[r2SCAN+U] CrEuGeO5 in Pbam, #55: absolute value of the nuclear quadrupole coupling constant of germanium = 19.2 MHz, highest Ge NQR frequency = 3.20 MHz
[PBEsol] Mg2SiSn in I4/mmm, #139: calculated electronic band gap = 0.0 eV
[r2SCAN] La2Mg12Ga7 in P-3: Ga 4p orbital occupancy per atom = 3.4, centre of gravity of the occupied Ga 4p states with respect to the Fermi energy = -1.98 eV
[rVV10] SbAsTe3 in C2/m, sheet, 2 layers: cleavage energy = 0.5 J m-2
[r2SCAN+rVV10] Ba2Se5Si in Cm, #8: calculated electronic band gap = 1.2 eV
[r2SCAN+U] TlMnInF6 in P-31c: V_zz(In) = 3.42 ×10²¹ V/m², quadrupole asymmetry parameter for indium = 0.00, absolute value of the nuclear quadrupole coupling constant of indium = 63.8 MHz, highest In NQR frequency = 10.6 MHz, V_zz(F) = 6.28 ×10²¹ V/m², quadrupole asymmetry parameter for fluorine = 0.80
[r2SCAN+rVV10] GeSe2 in R-3m, on the lattice of PtSe2: density of states N(E) averaged over approximately E_F ± 0.2 eV = 0.320 states/eV per atom, average v_F = 4.077 10⁵ m/s
[r2SCAN] Ca-Ru compound Ca3Ru in Pnma, #62: Ru 4d orbital occupancy per atom = 8.4, centre of gravity of the occupied Ru 4d states with respect to the Fermi energy = -0.92 eV
[r2SCAN] iron nickel telluride (FeNi2Te4) in C2/m, #12, at p = 2.5 GPa: distance from tellurium to the furthest atom in its first coordination sphere = 2.688 Å, volume change = -2.687 %
[r2SCAN with HSE06 band edges] wurtzstannite Cu2Se4SiZn, Al-on-Zn substitution: (1+/0) level relative to the valence band maximum = 1.66 eV, (1+/0) level's depth below the conduction band minimum = 0.02 eV
[r2SCAN] Hf-Pd-Ag compound HfPdAg in P4/nmm, #129: Hf 5d orbital occupancy per atom = 2.9, centre of gravity of the occupied Hf 5d states with respect to the Fermi energy = -2.74 eV, Pd 4d orbital occupancy per atom = 9.2, centre of gravity of the occupied Pd 4d states with respect to the Fermi energy = -3.71 eV, Ag 4d orbital occupancy per atom = 9.7, centre of gravity of the occupied Ag 4d states with respect to the Fermi energy = -5.53 eV
[PBEsol] Sc-Ni-In compound Sc2Ni2In in P4/mbm, #127: shear modulus = 48 GPa, Young's modulus = 125 GPa
[r2SCAN] rubidium gallium fluoride (Rb3Ga2F9) in P6_3/mmc, #194: m_e* (DOS) = 0.60 m_e, effective conduction band density of states (300 K) = 1.2e+19 per cm³, energy separation to the next conduction band = 0.39 eV, effective mass of holes = 12 m_e, hole DOS mass m_dh = 23 m_e, valence band effective density of states N_v at 300 K = 2.8e+21 per cm³
[r2SCAN] Sr4IrO6 in R-3c: ΔE_f = -2.5 eV/atom
[r2SCAN] V-Pd-Au compound V2Pd8Au in C2/m, #12: bulk resistivity times mean free path along the axis where the product is largest = 23.0 ×10⁻¹⁶ Ω m²
[r2SCAN] Ba3CaSb2O9 in C2/c: barium phonon band centre = 89 cm⁻¹, calcium phonon band centre = 265 cm⁻¹, antimony phonon band centre = 240 cm⁻¹, oxygen phonon band centre = 392 cm⁻¹